Within r²SCAN+U, CuSbAsO6 (C2/c) is found to have an average Bader volume per Cu atom of 9.9 Å^3, an average Bader volume per Sb atom of 9.0 Å^3, an average Bader volume per As atom of 5.8 Å^3 and an average Bader volume per O atom of 12.1 Å^3.

Within r²SCAN+rVV10, C$_6$H$_9$ClN$_2$O$_2$ (C2/c) is found to have an average Bader volume per C atom of 7.8 Å^3, an average Bader volume per H atom of 4.6 Å^3, an average Bader volume per O atom of 14.1 Å^3, an average Bader volume per N atom of 13.1 Å^3 and an average Bader volume per Cl atom of 33.0 Å^3.

Y$_3$ScC$_2$Te$_2$ (P3m1) was studied in r2SCAN, where its average Bader volume per Y atom equals 15.0 Å^3, its average Bader volume per Sc atom equals 11.1 Å^3, its average Bader volume per C atom equals 22.0 Å^3 and its average Bader volume per Te atom equals 35.5 Å^3.

Na$_3$Ba$_2$YbBiSb$_2$ (Amm2) was studied in r²SCAN+rVV10, where its average Bader volume per Na atom equals 10.6 Å^3, its average Bader volume per Ba atom equals 31.6 Å^3, its average Bader volume per Yb atom equals 22.7 Å^3, its average Bader volume per Bi atom equals 64.3 Å^3 and its average Bader volume per Sb atom equals 56.3 Å^3.

Within r2SCAN, ordered Ba$_{0.25}$Sr$_{0.375}$Ca$_{0.375}$ (Pmmm) is found to have an average Bader volume per Ba atom of 45.9 Å^3, an average Bader volume per Sr atom of 44.6 Å^3 and an average Bader volume per Ca atom of 68.0 Å^3.

Within r2SCAN, PdCrO$_4$ (C2/c) is found to have an average Bader volume per Pd atom of 20.6 Å^3, an average Bader volume per Cr atom of 7.5 Å^3 and an average Bader volume per O atom of 15.0 Å^3.

UAl$_2$Si (P4/mmm) was studied in r2SCAN, where its average Bader volume per U atom equals 21.6 Å^3, its average Bader volume per Al atom equals 15.1 Å^3 and its average Bader volume per Si atom equals 21.4 Å^3.

CsYMgS$_3$ (Cmcm) was studied in r²SCAN+rVV10, where its average Bader volume per Cs atom equals 37.8 Å^3, its average Bader volume per Y atom equals 14.5 Å^3, its average Bader volume per Mg atom equals 5.9 Å^3 and its average Bader volume per S atom equals 36.4 Å^3.